DFT results

* intermetallic La2Au3In5 (Cmc2_1): r²SCAN unit cell volume (Z = 4) 960.4 Å³
* Sc2MgO4 (R3m): r²SCAN cell volume V (hexagonal axes, Z = 3) 256.2 Å³
* calcite-type InBO3 (R-3c): MACE-MPA-0 (machine-learned potential) conventional cell volume (hexagonal axes) 326.6 Å³, number of atoms in the cell 30, volume per atom 10.89 Å³
* Ge3MoN4 (Pmc21): r²SCAN+rVV10 unit cell volume (80 atoms) 988.0 Å³, volume per atom 12.35 Å³
* K4InTaCl12 (potassium indium tantalum chloride) (R-3m): GGA-PBEsol unit cell volume (hexagonal axes) 1512 Å³, number of formula units Z 3, volume per atom 28.00 Å³
* intermetallic Y3Zn3Al2 (Cmcm): r²SCAN unit cell volume 678.7 Å³, number of atoms in the cell 32
* O3SiTi (C2/m): r²SCAN+U+rVV10 unit cell volume (20 atoms) 244.0 Å³
* V4NiGaC2 (P-6m2): MACE-MPA-0 (machine-learned potential) conventional cell volume (8 atoms) 91.77 Å³, volume per atom 11.47 Å³
* AgPb2IrO6 (silver lead iridium oxide) (R3): r²SCAN cell volume V (hexagonal axes) 424.5 Å³, number of formula units Z 3
* Al2S2Te (I4_1md): HSE06 conventional cell volume 513.6 Å³, number of atoms in the cell 20, volume per atom 25.68 Å³
* intermetallic Sr2PdPt5Al4 (Cmmm): vdW-DF-cx volume of the unit cell 438.7 Å³, number of atoms in the cell 24
* intermetallic Ti2Ni3Pd3 (Pmmm): r²SCAN cell volume (Z = 1) 105.1 Å³
* ZrTiNi2Si4 (Pm): PET-OMat-S (machine-learned potential) cell volume 110.5 Å³, number of atoms in the cell 8
* ordered Hg0.6Zn0.4S0.6Se0.4 (Cm): GGA-PBEsol volume of the conventional unit cell 480.6 Å³, number of atoms in the cell 20
* AlGaIn2SSe3 (Pm): HSE06+D3(BJ) cell volume V 199.1 Å³, number of formula units Z 1, volume per atom 24.89 Å³
* intermetallic NbPtCu4 (F-43m): r²SCAN-L unit cell volume 314.4 Å³, number of formula units Z 4
* CdHgSe2 (R3m): GGA-PBEsol conventional cell volume (hexagonal axes) 343.5 Å³, number of formula units Z 3
* KRuO3 (Pm-3m): CHGNet 0.3.0 (machine-learned potential) unit cell volume (5 atoms) 61.02 Å³
* F (Fmmm): PET-MAD-S 1.6+D3(BJ) (machine-learned potential) unit cell volume (8 atoms) 118.7 Å³, volume per atom 14.84 Å³
* intermetallic LaAu (P6_3/mmc): HSE12s+SOC conventional cell volume 122.5 Å³, number of atoms in the cell 4
* Bi2Nb3S6 (P-62m): GGA-PBEsol volume of the unit cell 243.3 Å³, number of formula units Z 1
* intermetallic TiNiIr2 (P4/mmm): r²SCAN cell volume (4 atoms) 53.52 Å³, volume per atom 13.38 Å³
* Rh3Te4 (rhodium telluride) (C2/m): MACE-MPA-0 (machine-learned potential) unit cell volume 318.3 Å³, number of formula units Z 2
* LiBa2TiN3 (P4/nmm): r²SCAN cell volume V (Z = 2) 231.3 Å³
* CsO8RbSrTe2 (R3m): r²SCAN+D3(BJ) cell volume V (hexagonal axes) 719.8 Å³, number of atoms in the cell 39
* intermetallic Hf2ZnCu (P4/mmm): r²SCAN conventional cell volume 68.75 Å³, number of formula units Z 1
* GeIrF6 (P-3): GGA-PBEsol unit cell volume (24 atoms) 316.4 Å³
* CaY2S3 (calcium yttrium sulfide) (P-3m1): r²SCAN cell volume V 130.0 Å³, number of atoms in the cell 6
* Mg2Zn3O5 (magnesium zinc oxide) (Imm2): GGA-PBEsol volume of the conventional unit cell 236.9 Å³, number of formula units Z 2
* intermetallic Zr5Al3 (Fmmm): MACE-MPA-0 (machine-learned potential) unit cell volume (32 atoms) 649.1 Å³
* KSi2O4Cl (R-3m): r²SCAN cell volume (hexagonal axes, 48 atoms) 997.4 Å³, volume per atom 20.78 Å³
* intermetallic Zr6CoAl2 (P-62m): r²SCAN cell volume V 181.6 Å³, number of atoms in the cell 9